First-principles data

At the DFT-r2SCAN level, SiGe3O8 in P-4 (-1.2% biaxial strain in the (001) plane) shows a lowest optical phonon at the zone centre (negative if imaginary) of 46.63 cm⁻¹.
According to DFT-r2SCAN, the point defect Hf_Al in AlN glass (mean over sites, Fermi level at the valence band's top, against hcp Hf and fcc Al) (remark: the same calculation in HSE06 failed its lab check in oxides; a learned potential made the glass) has a formation energy (charge +1) of -1.02 eV, a formation energy (charge 0) of 1.35 eV and a formation energy (charge -1) of 3.91 eV.
According to vdW-DF-cx, OsGaO4 in P21/c (-0.5% biaxial strain in the (100) plane) has a density of states within about 0.4 eV of the Fermi level of 0.548 states/eV per atom.
According to DFT-r2SCAN, FeIr3 in Pmmm has a net moment of 0.0 μB/atom.
At the BLYP level, A15 Nb3Pb in Pm-3n shows a net moment of 0.0 μB/atom.
According to HSE06 + spin-orbit coupling, p-type conduction in SrGe6N8 in Imm2 has a Seebeck coefficient at 300 K (doping 1e+18 per cm³) of 660 μV/K, a Seebeck coefficient at 300 K (doping 1e+19 per cm³) of 462 μV/K, a Seebeck coefficient at 300 K (doping 1e+20 per cm³) of 268 μV/K and a Seebeck coefficient at 300 K (doping 1e+21 per cm³) of 101 μV/K.
According to DFT-PBEsol, Mo2AuC in R3m has a volume of 14 Å³/atom.
At the DFT-r2SCAN level, BaTaS3 in P63/mmc shows a states at the Fermi level of 0.23 per eV per atom.
At the r²SCAN+U+rVV10 level, NiNbF8 in Cmmm shows a volume of 12 Å³/atom.
According to r²SCAN+rVV10, BaSr3Te4 in Pm-3m has a nearest neighbours (Ba–Te) of 3.38 Å and a nearest neighbours (Sr–Te) of 3.38 Å.
According to r²SCAN+rVV10, Sc2OBr3 in C2/m has a hole mass (along b) of 4.0 m_e.
According to r²SCAN+U, Co3CrO8 in Cc has an electrons per atom (filled shells, Co 3d) of 6.9, a band centre from the valence band top (filled shells, Co 3d) of -3.70 eV, an electrons per atom (filled shells, Cr 3d) of 3.9, a band centre from the valence band top (filled shells, Cr 3d) of -3.09 eV, an electrons per atom (filled shells, O 2p) of 4.8 and a band centre from the valence band top (filled shells, O 2p) of -3.40 eV.
According to r²SCAN+rVV10, BaPd2Bi2 in I4/mmm has an electrons per atom (filled shells, Bi 6p) of 3.7 and a band centre from the Fermi level (filled shells, Bi 6p) of -3.01 eV.
At the DFT-r2SCAN level, Cu2(AsO4)Cl in P21/m (at 300 K) shows a frequency below which heat is carried in 100 nm grains (50%) of 66 cm-1 and a frequency below which heat is carried in 100 nm grains (90%) of 202 cm-1.
According to r²SCAN+U, Er2Mn2O7 in Fd-3m has a vibrational free energy (50 K) of 70 meV/atom, a vibrational free energy (100 K) of 69 meV/atom, a vibrational free energy (200 K) of 61 meV/atom, a vibrational free energy (298 K) of 46 meV/atom, a vibrational free energy (600 K) of -35 meV/atom and a vibrational free energy (1000 K) of -198 meV/atom.
At the r²SCAN+rVV10 level, AuSn2Te in R3m shows an absorption of a small sphere in water (400 to 700 nm) of 12 μm²/μm³ and an absorption of a small sphere in water (700 to 1350 nm) of 2.9 μm²/μm³.
According to DFT-r2SCAN, MnAuSn2 in P-3m1 has an energy of formation of -0.1 eV/atom.
According to DFT-r2SCAN, NaLaCo4P4 in P4/mmm has an electrons per atom (filled shells, P 3p) of 3.7 and a band centre from the Fermi level (filled shells, P 3p) of -4.63 eV.
At the DFT-r2SCAN level, YbSi3 in I4/mmm shows a permittivity at 633 nm (ε1) of -2.6 and a permittivity at 633 nm (ε2) of 33.
According to r²SCAN+U, Bi2MgNiO6 in P21/c (remark: has imaginary modes; without LO-TO splitting) has a top optical phonon of 532 cm-1.
According to dielectric-dependent PBE0, amorphous B0.7Sc0.3O1.5 on 4H-SiC (remark: a learned potential made the glass) has a calculated insulator gap of 8.233 eV.
At the DFT-r2SCAN level, HfSn3Zr4N2 in Fmmm (on the lattice of HfTi3Zr4N2) shows a lowest optical phonon at the zone centre (negative if imaginary) of -49.13 cm⁻¹.
At the r²SCAN with HSE06 band edges level, interstitial La in La2Zr2O7 in C2/m (in the growth that favours it most) (remark: further charges may be stable) shows a formation energy with Fermi level at valence band top (charge +3) of -9.20 eV, a formation energy with Fermi level at valence band top (charge +2) of -5.35 eV, a formation energy with Fermi level at valence band top (charge +1) of -0.92 eV, a formation energy with Fermi level at valence band top (charge 0) of 4.50 eV and a formation energy with Fermi level at valence band top (charge -2) of 14.94 eV.
According to DFT-r2SCAN, Fe-57 Mossbauer data on NaLi3FeH6 in R-3m has an isomer shift against α-iron (Fe) of 0.09 mm/s, a quadrupole splitting (Fe) of -0.06 mm/s, a field gradient Vzz (Fe) of -0.36 ×10²¹ V/m² and a field gradient's asymmetry (Fe) of 0.00.
At the DFT-r2SCAN level, BaCaCuGe2Si in Fmmm shows a calculated band gap of 0.0 eV.
According to DFT-r2SCAN, SrGeOSe2 in P212121 (at 600 K) has a frequency below which heat is carried in 100 nm grains (50%) of 40 cm-1 and a frequency below which heat is carried in 100 nm grains (90%) of 231 cm-1.
According to vdW-DF2, TaPd2Ni in P4/mmm (-1.2% biaxial strain in the (001) plane) has a lowest optical phonon at the zone centre (negative if imaginary) of 87.34 cm⁻¹.
According to DFT-r2SCAN, beta-silicon nitride has a shear modulus of 131 GPa, a Young's modulus of 336 GPa, a Poisson ratio of 0.28, a density of 3.20 g/cm³, a hydrostatic bulk modulus of 255 GPa and a universal anisotropy index of 0.37. Experimentally, it has a shear modulus of 120 GPa (ceramic, 298 K, hot-pressed with MgO sintering aid), a Young's modulus of 320 GPa (β, ceramic, hot-pressed), a Poisson's ratio of 0.26 (β, ceramic, hot-pressed, MgO additive, minor oxynitride and WC inclusions), a density of 3170 kg/m³ (β) and a bulk modulus of 225 GPa (β, ceramic, sintered with 2 wt% Al2O3 and 6 wt% Y2O3, over 99.5% dense).
At the DFT-r2SCAN level, BiSc6Se4 in Cmcm shows a states at the Fermi level of 0.71 per eV per atom.
According to DFT-r2SCAN, Au3ScO6 in P-1 (at 300 K) has a median speed (heat carriers along the worst direction) of 1.4 km/s and a median lifetime (heat carriers along the worst direction) of 15 ps.
According to DFT-r2SCAN, a slab cut parallel to the (110) plane of Fe2CuAl3 (about 8 Å thick, with Ag for the outermost Cu) has a density of states within about 0.2 eV of the Fermi level of 0.379 states/eV per atom, a spin polarisation near the Fermi level of -24.17 % and a largest spin moment on one atom of 2.625 μB.
According to DFT-r2SCAN, LaPaN2Te in I4mm (at 600 K) has a cubic forces at classical thermal displacements percent of harmonic of 18, a four phonon percent of heat carrying phonons scattering of 17 and a tunnelling percent of conductivity of 4.